crystal	space group	functional	result
Ta4Sr3O12F2	R-3m	DFT-r2SCAN	Raman shift of the strongest line 517 cm-1; area percentage of the strongest Raman peak 34; Raman efficiency of the strongest peak 78 ×10⁻⁹ per cm per sr; total Raman efficiency S_tot 230 ×10⁻⁹ per cm per sr; isotropic average of the electronic dielectric tensor 4.17
HfAg2BaS4	I222	r2SCAN+rVV10 and r2SCAN	Raman shift of the strongest line 366 cm-1; area percentage of the strongest Raman peak 30; Raman efficiency of the strongest peak 1700 ×10⁻⁹ per cm per sr; total Raman efficiency S_tot 5800 ×10⁻⁹ per cm per sr; isotropic average of the electronic dielectric tensor 6.13
ordered Mg0.5Hg0.5S	I-42d	DFT-r2SCAN	Raman shift of the strongest line 59 cm-1; area percentage of the strongest Raman peak 59; Raman efficiency of the strongest peak 1300 ×10⁻⁹ per cm per sr; total Raman efficiency S_tot 2200 ×10⁻⁹ per cm per sr; isotropic average of the electronic dielectric tensor 5.51
Sr2MgB2O6	C2/m	DFT-r2SCAN	Raman shift of the strongest line 951 cm-1; area percentage of the strongest Raman peak 27; Raman efficiency of the strongest peak 21 ×10⁻⁹ per cm per sr; total Raman efficiency S_tot 79 ×10⁻⁹ per cm per sr; isotropic average of the electronic dielectric tensor 3.02
InCu2BS4	I-4	DFT-r2SCAN	Raman shift of the strongest line 325 cm-1; area percentage of the strongest Raman peak 49; Raman efficiency of the strongest peak 4400 ×10⁻⁹ per cm per sr; total Raman efficiency S_tot 9000 ×10⁻⁹ per cm per sr; isotropic average of the electronic dielectric tensor 7.72
Tb2OSeF2	P63/m	DFT-r2SCAN	Raman shift of the strongest line 161 cm-1; isotropic average of the electronic dielectric tensor 4.43
WYN3	Ama2	DFT-r2SCAN	Raman shift of the strongest line 109 cm-1; area percentage of the strongest Raman peak 19; Raman efficiency of the strongest peak 990 ×10⁻⁹ per cm per sr; total Raman efficiency S_tot 5300 ×10⁻⁹ per cm per sr; isotropic average of the electronic dielectric tensor 6.74
ZrIn3F7	P1	r2SCAN+rVV10 and r2SCAN	Raman shift of the strongest line 53 cm-1; area percentage of the strongest Raman peak 30; Raman efficiency of the strongest peak 660 ×10⁻⁹ per cm per sr; total Raman efficiency S_tot 2200 ×10⁻⁹ per cm per sr; isotropic average of the electronic dielectric tensor 4.08